With r²SCAN, we obtain for amorphous Co68Nb16Si16 (remark: a learned potential made the glass) a vibrational entropy at 300 K of 3.40 k_B per atom and a zero-point energy of 39.5 meV/atom. Calculations on Nd7Pt3 (P63mc) with r²SCAN (remark: 4f levels left out) yield an energy above hull of 0.0 meV/atom, a states at Fermi level of 1.09 per eV per atom, an unenhanced Sommerfeld coefficient of 25.7 mJ/(mol K²), a density of 9.14 g/cm³ and a formation energy with spin-orbit coupling of -0.808 eV/atom. Calculations on Fe5CoNi2 (I4/mmm) (-2% (001) biaxial strain) with PBEsol+DMFT yield an electronic heat capacity coefficient γ of 145.68 mJ/(mol K²). With r²SCAN, we obtain for La3Mg3Pd2Au (P-62m) an energy above hull of 0.0 meV/atom, a cohesive energy of 3.85 eV/atom, a states at Fermi level of 0.67 per eV per atom, an unenhanced Sommerfeld coefficient of 14.22 mJ/(mol K²), a density of 6.80 g/cm³ and a formation energy with spin-orbit coupling of -0.684 eV/atom. Calculations on CaFeHf2N4 (Cmcm) with r²SCAN yield an energy above hull of 69 meV/atom, a cohesive energy of 6.25 eV/atom, a states at Fermi level of 0.22 per eV per atom, an unenhanced Sommerfeld coefficient of 4.08 mJ/(mol K²), a density of 8.60 g/cm³ and a formation energy with spin-orbit coupling of -1.416 eV/atom. Calculations on W2MoSi6 (C222) with GGA-PBEsol yield a lowest optical phonon at the zone centre (negative if imaginary) of 155.9 cm⁻¹, a mean linear thermal expansion coefficient at 300 K of 6.870 10⁻⁶/K, a mean Grüneisen parameter at 300 K of 1.792, a heat capacity at constant pressure at 300 K of 193.32 J/(mol K) and an entropy at 298.15 K of 191.70 J/(mol K). With r²SCAN+rVV10, we obtain for Cu3MnTe4 (P-43m) an energy above hull of 29 meV/atom, a cohesive energy of 3.41 eV/atom, a states at Fermi level of 0.52 per eV per atom, an unenhanced Sommerfeld coefficient of 9.92 mJ/(mol K²), a density of 6.59 g/cm³ and a formation energy with spin-orbit coupling of -0.176 eV/atom. Calculations on Sr2RhGaN (P4/mmm) with PBEsol+DMFT yield an electronic heat capacity coefficient γ of 8.075 mJ/(mol K²).